First-principles data

MgTiNi2Sb2 (#122) | r2SCAN meta-GGA | energy above hull: 0.0 meV/atom | cohesive energy: 4.09 eV/atom | density: 6.81 g/cm³ | formation energy with spin-orbit coupling: -0.618 eV/atom
SrC2 (#12) | r2SCAN meta-GGA | energy above hull: 8 meV/atom | cohesive energy: 5.81 eV/atom | density: 3.19 g/cm³; vs measured: SrC2 (tetragonal, I4/mmm): density 3.2 g/cm³
AgNiIrF6 (#163) | r2SCAN+U | energy above hull: 51 meV/atom | density: 6.15 g/cm³ | formation energy with spin-orbit coupling: -1.716 eV/atom
CdMnBr4 (#10) | r2SCAN+U+rVV10 | energy above hull: 3 meV/atom | density: 4.84 g/cm³
CdAlCrO4 (#91) | r2SCAN+U | energy above hull: 5 meV/atom | density: 5.54 g/cm³
ErP5O14 (#15) | r2SCAN meta-GGA (remark: 4f levels left out) | energy above hull: 0.0 meV/atom | density: 3.57 g/cm³
K2Pt(CN)4 (#56) | r2SCAN meta-GGA | energy above hull: 8 meV/atom | cohesive energy: 5.45 eV/atom | density: 2.87 g/cm³ | formation energy with spin-orbit coupling: -0.263 eV/atom
NaLiTlF5 (C2/c) | r2SCAN meta-GGA | energy above hull: 44 meV/atom | cohesive energy: 3.67 eV/atom | density: 4.76 g/cm³ | formation energy with spin-orbit coupling: -2.515 eV/atom
Y2HgO4 (C2/m) | r2SCAN meta-GGA | energy above hull: 0.0 meV/atom | cohesive energy: 5.76 eV/atom | density: 7.08 g/cm³ | formation energy with spin-orbit coupling: -2.902 eV/atom
Li8NpO6 (#148) | r2SCAN meta-GGA | energy above hull: 10 meV/atom | cohesive energy: 4.58 eV/atom | density: 4.46 g/cm³ | formation energy with spin-orbit coupling: -2.314 eV/atom
RbTlHgBr4 (#11) | r2SCAN+rVV10 | energy above hull: 33 meV/atom | cohesive energy: 2.48 eV/atom | density: 5.53 g/cm³ | formation energy with spin-orbit coupling: -1.044 eV/atom
NaV2AsO8 (#12) | r2SCAN meta-GGA | energy above hull: 15 meV/atom | cohesive energy: 5.12 eV/atom | density: 3.52 g/cm³
C14H18Br2N2 (#1) | r2SCAN+rVV10 | energy above hull: 154 meV/atom | cohesive energy: 4.65 eV/atom | density: 1.71 g/cm³
B-Nb2O5 (C2/c) | r2SCAN meta-GGA | energy above hull: 0.0 meV/atom | cohesive energy: 6.76 eV/atom | density: 5.22 g/cm³; vs measured: density 5.29 g/cm³ (B, X-ray); Nb2O5 (phase not stated): cohesive energy 6.85 eV per atom (atomization enthalpy at 298 K, from measured heats, thermochemical cycle)
AlTe (#160) | r2SCAN+rVV10 | energy above hull: 2 meV/atom | cohesive energy: 3.56 eV/atom | density: 4.10 g/cm³ | formation energy with spin-orbit coupling: -0.431 eV/atom
NaOsBr6 (#15) | r2SCAN+rVV10 | energy above hull: 12 meV/atom | cohesive energy: 2.93 eV/atom | density: 5.06 g/cm³ | formation energy with spin-orbit coupling: -0.600 eV/atom
C8H8O2 (P-1) | r2SCAN+rVV10 | energy above hull: 134 meV/atom | cohesive energy: 5.07 eV/atom | density: 1.42 g/cm³
MgTi2O4 (#1) | r2SCAN+U | energy above hull: 23 meV/atom | density: 3.91 g/cm³; vs measured: MgTi2O4 (spinel, Fd-3m): density 4.05 g/cm³ (pycnometry)
C14H18O2 (#2) | r2SCAN+rVV10 | energy above hull: 159 meV/atom | cohesive energy: 4.74 eV/atom | density: 1.37 g/cm³
Ca4GeP4 (#137) | r2SCAN meta-GGA | energy above hull: 26 meV/atom | cohesive energy: 3.98 eV/atom | density: 2.78 g/cm³
C12H12Cu2N8 (#14) | r2SCAN+rVV10 | energy above hull: 226 meV/atom | cohesive energy: 4.88 eV/atom | density: 1.93 g/cm³
C18H20CuN6O8 (#2) | r2SCAN+rVV10 | energy above hull: 205 meV/atom | cohesive energy: 4.91 eV/atom | density: 1.84 g/cm³
NaBiTeS (R3m) | r2SCAN+rVV10 | energy above hull: 20 meV/atom | cohesive energy: 3.06 eV/atom | density: 5.87 g/cm³ | formation energy with spin-orbit coupling: -0.675 eV/atom
C6H6AgNO3S (#14) | r2SCAN+rVV10 | energy above hull: 235 meV/atom | cohesive energy: 4.77 eV/atom | density: 2.53 g/cm³